Calculated properties

HSE06 hybrid DFT gives intermetallic Na2Pd3Sn2 in R-3m, no. 166 a theoretical band gap of 0.00 eV. r2SCAN0 gives skutterudite RhAs3 a theoretical band gap of 0.72 eV. HSE06 hybrid DFT predicts that Ca2CuSb2 in Cmc21 has a theoretical band gap of 0.00 eV. HISS gives cubic CaGeO3 perovskite a theoretical band gap of 4.12 eV. r2SCAN meta-GGA predicts that ordered Hg0.25Zn0.75S0.5Se0.5 in R3m, no. 160 (biaxial ε∥ = +2%, (0001) plane) has a theoretical band gap of 0.64 eV. HSE06 hybrid DFT gives rubidium lithium manganese chloride (RbLiMnCl4) in P21/m, no. 11 a theoretical band gap of 5.65 eV. r2SCAN meta-GGA predicts that titanium molybdenum carbide (Ti2Mo2C3) in R-3m, no. 166 has a theoretical band gap of 0.00 eV. HSE06 hybrid DFT predicts that Ge4Zn2O4Br3Cl in P1 has a theoretical band gap of 3.28 eV. HSE06 hybrid DFT predicts that SnPt4SSe9 in P3m1, no. 156 has a theoretical band gap of 0.00 eV. ωB97X predicts that SbN9 in R-3 (at 8 GPa) has a theoretical band gap of 7.09 eV. Hartree-Fock predicts that ZnSiO3 ilmenite has a theoretical band gap of 15.53 eV. HSE06 hybrid DFT predicts that scandium gallium nitride (ScGa5N6) in P-4m2, no. 115 has a theoretical band gap of 3.00 eV. HSE06 hybrid DFT gives U2CmO6 in Cc a theoretical band gap of 1.56 eV. HSE06 hybrid DFT gives magnesium gallium tin nitride (MgGa2SnN4) in I-42m, no. 121 a theoretical band gap of 2.40 eV. r2SCAN meta-GGA gives tantalum zirconium nitride (TaZrN2) in P-62m, no. 189 (at the lattice parameters of TaNbN2) a theoretical band gap of 0.00 eV. r2SCAN+rVV10 predicts that tantalum selenide (Ta5Se2) in I4/mmm, no. 139 has a theoretical band gap of 0.00 eV.